rhombohedral Sc<sub>2</sub>Mg<sub>3</sub>Cd<sub>3</sub> in R3m, No. 160 by PBEsol -> net moment 0.00 μB/formula unit